Cs3RbN6I2 (P4)
functional: rMS-RPBEl
Rb2N3I–Cs2N3I mixing energy (P4/mbm endmembers as reference): 1.919 meV per atom